## MgGe2O5 (P-1), at 600 K
r2SCAN meta-GGA results
50% quantile of the κ<sub>L</sub>-weighted phonon frequency distribution: 92 cm⁻¹
90% quantile of the κ<sub>L</sub>-weighted phonon frequency distribution: 300 cm⁻¹

## As<sub>2</sub>Te<sub>2</sub>S (P-1, no. 2), at a temperature of 600 K
r2SCAN+rVV10 results
50% quantile of the κ<sub>L</sub>-weighted phonon frequency distribution: 23 cm⁻¹
90% quantile of the κ<sub>L</sub>-weighted phonon frequency distribution: 68 cm⁻¹

## Pd<sub>3</sub>P<sub>2</sub>Se<sub>6</sub>S<sub>2</sub> (P-3m1, no. 164), at a temperature of 300 K
r2SCAN+rVV10 results
50% quantile of the κ<sub>L</sub>-weighted phonon frequency distribution: 25 cm⁻¹
90% quantile of the κ<sub>L</sub>-weighted phonon frequency distribution: 84 cm⁻¹

## GeSi (Pmma, no. 51), at a temperature of 600 K
r2SCAN meta-GGA results
50% quantile of the κ<sub>L</sub>-weighted phonon frequency distribution: 67 cm⁻¹
90% quantile of the κ<sub>L</sub>-weighted phonon frequency distribution: 158 cm⁻¹